Calculated properties

Crystal & Functional & Remark & Static dielectric constant \\
\hline
amorphous Al₀.₄₂Zn₀.₂₈Si₀.₂₄P₀.₀₆O₁.₅₄ & DFT (r2SCAN) & a learned potential made the glass & 8.120 \\
amorphous silicon aluminum oxynitride (Si₀.₇₅Al₀.₂₅O₀.₇₆₈N₀.₇₃₈) & DFT (r2SCAN) & a learned potential made the glass & 6.930 \\